Simulation summary

* Li2HOI [Pnma]: PBE unit cell volume 392.9 Å³, number of atoms in the cell 20, volume per atom 19.65 Å³
* CsCl-type AgLi [Pm-3m, cubic]: MACE-MPA-0 (machine-learned potential) cell volume V (Z = 1) 32.18 Å³
* CsCl-type CoHf: HSE06 volume of the conventional unit cell (2 atoms) 32.99 Å³
* Cu2ScGaO4 [P-3m1]: r2SCAN volume of the unit cell (8 atoms) 95.20 Å³